{"compound": "V2Se3", "space_group": "C2/m", "method": "r2SCAN+rVV10", "intralayer electron effective mass [m0]": 1.3, "electron DOS mass mde [m0]": 2.8, "Nc at 300 K [cm⁻³]": 1.2e+20, "spacing of the two lowest conduction bands in the spin channel of the CBM [eV]": 0.10, "hole effective mass mh* [m0]": 2.9, "effective mass of holes within the layers [m0]": 2.6}
{"compound": "Ag2Ir5", "space_group": "I4/mmm, No. 139", "method": "mBEEF", "calculated bandgap energy [eV]": 0.00}
{"compound": "P-3m1 La2O2Se(01-11) on Cc Ga2Se3(010)", "method": "r2SCAN+rVV10 with HSE06 band edges", "hole barrier from La2O2Se into Ga2Se3 [eV]": -0.71, "electron barrier from Ga2Se3 into La2O2Se [eV]": 0.50}
{"compound": "Cu2AuAl", "space_group": "I4/mmm", "method": "r2SCAN", "compression modulus [GPa]": 153}